According to PBEsol, epsilon-TaN (space group #189) has a volume of the unit cell (Z = 3) of 67.45 Å³.
At the r²SCAN level, L21 TiNi₂Ga shows a volume of the unit cell of 198.4 Å³, a number of formula units Z of 4 and a volume per atom of 12.40 Å³.
At the r²SCAN level, cubic Ba₃Ag₄Al₄ (space group #217) shows a volume of the unit cell (22 atoms) of 575.5 Å³ and a volume per atom of 26.16 Å³.
According to LDA, NbAu2 (space group I4/mmm) has a volume of the unit cell of 99.95 Å³ and a number of formula units Z of 2.
At the r2SCAN+rVV10 level, orthorhombic GeTe₃ (space group #25) shows a volume of the unit cell of 120.2 Å³ and a number of formula units Z of 1.
At the r2SCAN+rVV10 level, TaMo2 (space group Fd-3m) shows a volume of the unit cell of 403.7 Å³ and a number of formula units Z of 8.
According to PET-OMat-S (machine-learned potential), tetragonal RbCuVN₂ (space group #115) has a volume of the unit cell of 82.04 Å³ and a number of formula units Z of 1.
According to r²SCAN, La2RuIr3Sb4 (space group P-4m2) has a volume of the unit cell (Z = 1) of 217.7 Å³.
At the r²SCAN level, orthorhombic Ni₄GaP (space group #26) shows a volume of the unit cell of 136.6 Å³, a number of formula units Z of 2 and a volume per atom of 11.38 Å³.
According to r2SCAN+rVV10, monoclinic In₂ZrBr₂Cl₄ (space group #12) has a volume of the unit cell of 518.4 Å³ and a number of formula units Z of 2.
At the PET-OMAD-S (machine-learned potential) level, trigonal Ge₃Si₃N₈ (space group #143) shows a volume of the unit cell of 320.4 Å³, a number of atoms in the cell of 28 and a volume per atom of 11.44 Å³.
At the r²SCAN level, tetragonal Ba₃CaF₈ (space group #139) shows a volume of the unit cell of 433.9 Å³ and a number of atoms in the cell of 24.
At the PBE level, hexagonal Ta₃Fe₂Si₃ (space group #193) shows a volume of the unit cell (16 atoms) of 225.1 Å³.
At the r²SCAN level, tetragonal NaBa₄Al₂B₈O₁₈Cl₃ (space group #102) shows a volume of the unit cell of 1004 Å³ and a number of formula units Z of 2.
At the r²SCAN level, famatinite-type Cu₃SbSe₄ shows a volume of the unit cell (16 atoms) of 362.7 Å³ and a volume per atom of 22.67 Å³.
At the Stillinger-Weber (force field) level, rhombohedral Cd₂HgZnSe₄ (space group #160) shows a volume of the unit cell (hexagonal axes) of 634.1 Å³ and a number of atoms in the cell of 24.